compound & space group & system & functional & remark & result & experiment \\
\hline
Fe$_2$Al intermetallic & #164 & (0001) surface, 10.2 Å film & r2SCAN & - & electronic density of states near the Fermi level (within about 0.2 eV) 0.646 states/eV per atom; spin polarization near the Fermi level -32.28 %; highest spin magnetic moment among all atomic sites 2.807 μB; element-resolved orbital moment for the most magnetic element 0.048 μB & - \\
Sc6NiIr5 & Cmmm & - & r2SCAN & - & bulk modulus B$_0$ 167 GPa & - \\
hafnium germanide HfGe & #62 & - & r2SCAN & - & bulk modulus B$_0$ 137 GPa & - \\
Sr(NO$_3$)$_2$ & #205 & interstitial Cu (Cu$_\text{i}$) & r2SCAN with HSE06 band edges & further charges may be stable & emission linewidth at room temperature for hole capture by the 0 charge state 0.67 eV & - \\
C$_{10}$H$_7$BrN$_2$O$_2$ & #2 & - & r2SCAN+rVV10 & - & carbon 2p occupation number per atom 2.6; barycentre of the filled part of the C 2p band referenced to the valence band edge E$_v$ -5.72 eV; hydrogen 1s occupation number per atom 0.7; barycentre of the filled part of the H 1s band referenced to the valence band edge E$_v$ -7.00 eV; oxygen 2p occupation number per atom 4.4; barycentre of the filled part of the O 2p band referenced to the valence band edge E$_v$ -5.11 eV & - \\
LiScSeS & #156 & - & r2SCAN & - & optical dielectric constant calculated with r2SCAN 5.80 & - \\
cubic CsMnF$_3$ & #221 & - & r2SCAN+U & - & single-crystal elastic constant C11 110 GPa; single-crystal elastic constant C12 47.2 GPa; single-crystal elastic constant C44 35.3 GPa & - \\
Mg$_3$Ag$_{12}$Al intermetallic & #123 & - & r2SCAN & - & computed band-gap energy 0.00 eV & - \\
rhombohedral K$_2$Sn$_2$O$_3$ & - & - & HSE06 & - & computed minimum vertical gap between the valence and conduction bands 1.73 eV; computed band gap in the presence of spin-orbit coupling 1.63 eV & - \\
HgBe3S3Te & P3m1 & - & PET-MAD-S 1.6+D3(BJ) (machine-learned potential) & - & c$_{44}$ 28.96 GPa; Poisson's ratio (Voigt–Reuss–Hill average) 0.286; aggregate compressional wave velocity V$_P$ 4.846 km/s; aggregate shear-wave velocity V$_S$ 2.654 km/s; elastic Debye temperature θ$_D$ 331.9 K & - \\
magnesium mercury tin phosphide MgHgSn$_2$P$_4$ & #82 & - & r2SCAN & - & formation energy from the elements -0.21 eV atom⁻¹ & - \\
HfZrAgAu intermetallic & #99 & - & r2SCAN & - & unscreened Drude plasma energy 4.25 eV; minimum unscreened plasma energy over polarizations 3.87 eV; lowest plasmon excitation energy 12.99 eV; solar absorptance at zero transmittance 46 %; visible light transmission (VLT) through a 10 nm film 17 %; hyperbolic window width 0.00 eV & - \\
MoSe2 & P-6m2 & - & r2SCAN+rVV10 & - & conduction-band density-of-states effective mass 2.5 m_e; 300 K effective density of conduction-band states N$_C$ 1e+20 cm⁻³; energy separation to the next conduction band 0.66 eV; m$_h$* 1.2 m_e; valence band DOS mass 1.3 m_e; N$_v$ at room temperature 3.7e+19 cm⁻³ & MoSe2 (phase not stated): hole mass = 0.75 m_e (monolayer, spin-resolved, heavier of two spin-split valence bands) \\
barium copper oxide BaCu$_2$O$_4$ & #88 & - & HSE06+D3 & - & total magnetic moment per atom 0.00 μ_B/atom & - \\
Ba$_2$Pd$_7$In$_{12}$ intermetallic & #174 & - & r2SCAN & - & formation energy from the elements -0.58 eV atom⁻¹ & - \\
GeTe & #36 & (130) surface & r2SCAN+D4 & - & E$_{surf}$ 0.28 J m⁻² & - \\
w-AlN & - & Ca–vacancy complex (Ca$_\text{Al}$–V$_\text{N}$) & HSE06 & shallow levels aren't counted & maximum stable defect charge q 2 e; lowest charge at which the defect is stable -2 e & - \\
CaS & - & Schottky pair, rock-salt & RPA+ on HSE06's orbitals & not checked against measurements & E$_f$ (infinitely separated, fully charged defects) 5.83 eV & - \\
orthorhombic Ba$_2$SiO$_4$ & - & - & r2SCAN0 & - & formation energy from the elements -3.31 eV atom⁻¹ & formation enthalpy = -549.03 kcal/mol, or -3.4012 eV/atom (298 K) \\
calcium hafnium vanadium oxide Ca$_2$HfVO$_6$ & #14 & - & r2SCAN+U & - & single-axis rms displacement u$_{rms}$ (Ca, 0 K) 0.049 Å; single-axis rms displacement u$_{rms}$ (Hf, 0 K) 0.028 Å; single-axis rms displacement u$_{rms}$ (V, 0 K) 0.037 Å; single-axis rms displacement u$_{rms}$ (O, 0 K) 0.057 Å & - \\
P2O5 & Pmn21 & - & r2SCAN+rVV10 & - & shear modulus of elasticity 34 GPa; Young's modulus 82 GPa & P2O5 (amorphous): shear modulus = 12.1 GPa, Young's modulus = 31.3 GPa (293 K) \\
copper cadmium gallium selenide CuCd$_2$GaSe$_4$ & #121 & - & r2SCAN+rVV10 and r2SCAN & - & single-crystal elastic constant C11 76.5 GPa; single-crystal elastic constant C12 52.6 GPa; single-crystal elastic constant C13 54.6 GPa; single-crystal elastic constant C33 83.0 GPa; single-crystal elastic constant C44 27.1 GPa; single-crystal elastic constant C66 30.7 GPa & - \\
Ca$_2$MgAg intermetallic & #123 & - & r2SCAN & - & reflection dip wavelength λ$_{dip}$ 490 nm; reflectance at the dip minimum 53 % & - \\
CsV$_2$OS$_2$ & #123 & - & r2SCAN & - & unscreened Drude plasma energy 1.73 eV; minimum unscreened plasma energy over polarizations 0.01 eV; lowest plasmon excitation energy 0.78 eV; interband threshold energy E$_{ib}$ 1.98 eV; transparency bandwidth above the plasmon resonance 1.20 eV; solar absorptance at zero transmittance 78 % & - \\
potassium lithium thorium sulfide K$_2$Li$_2$ThS$_4$ & #12 & - & PBEsol & doubtful & CBM effective mass 0.90 m_e & - \\
ordered Cs$_{0.75}$K$_{0.25}$I & #65 & - & HSE06 & - & computed minimum vertical gap between the valence and conduction bands 4.91 eV; computed band gap in the presence of spin-orbit coupling 4.57 eV; computed direct gap E$_g$,dir with spin-orbit coupling included 4.57 eV & - \\
potassium sodium iridium hydride K$_2$NaIrH$_6$ & #225 & (110) surface, 5.7 Å film & r2SCAN & - & CBM depth below vacuum 1.46 eV & - \\
thallium chromium oxide Tl$_3$Cr$_2$O$_8$ & #166 & - & HSE06 & - & max abs(m) in Tl atomic spheres 0.22 μB & - \\
Cu$_2$ZnSiTeS$_3$ & #8 & - & HSE06 & - & computed minimum vertical gap between the valence and conduction bands 1.90 eV; computed band gap in the presence of spin-orbit coupling 1.84 eV; computed direct gap E$_g$,dir with spin-orbit coupling included 1.88 eV & - \\
potassium selenide K$_3$Se$_5$ & #1 & - & r2SCAN & - & computed band-gap energy 1.05 eV & - \\
CuAg$_2$In$_2$ intermetallic & #164 & - & PBEsol & - & electronic density of states near the Fermi level (within about 0.2 eV) 0.240 states/eV per atom & - \\
ZrH contact on GaSb(001) & - & - & r2SCAN with HSE06 band edges & this method failed its lab check & electron injection barrier 0.44 eV; hole injection barrier 0.10 eV & - \\